formula, space group, system, method, remark, result
Ba2CeCdS5, Cmc21, -, r2SCAN+rVV10 shifted to the HSE06 gap, -, calculated excess of the optical onset over the energy gap 0.44 eV; threshold energy for direct absorption of 10 per micrometer 2.77 eV; direct contribution to the absorption coefficient at 589 nm 0.00 per μm; ideal PCE at 0.5 μm absorber thickness (direct transitions only) 12.7 %
Y2Pd2Au, P4/mbm, -, DFT (r2SCAN), -, electronic density of states N(E_F) with SO coupling 0.56 per eV per atom
ordered Cd0.25Zn0.75Te, R3m, "(11-20) facet, 10.9 Å film", PBEsol+D3, doubtful: it includes the strain energy of another functional's geometry, surface energy per unit area 0.46 J/m2
spinel zinc thiochromite, -, -, HSE06+D3, D3 may have made this false, heat of formation -1.19 eV atom⁻¹
K2SnO2, P212121, -, DFT (r2SCAN), signs depend on the cell's orientation, electro-optical coefficient r63 0.70 pm/V; electro-optical coefficient r52 0.28 pm/V; electro-optical coefficient r41 0.02 pm/V
In(SeO4)F, C2/m, -, DFT (r2SCAN), -, O 2p orbital occupancy per atom 4.8; centre of gravity of the occupied O 2p states with respect to the top of the valence band -1.96 eV; F 2p orbital occupancy per atom 5.6; centre of gravity of the occupied F 2p states with respect to the top of the valence band -2.20 eV
SrNi2Si2, Cmcm, "(001) facet, half a layer of Sr termination above Si", DFT (r2SCAN), -, mean tensile surface stress (τ_11 + τ_22)/2 0.0 N/m
Y6SeO12, R-3, "C on O's site, site 18f at 0.03 0.23 0.4, in equilibrium with the phases into which the crystal would decompose", r2SCAN with HSE06 band edges, further charges may be stable, E_form (E_F at midgap) 9.37 eV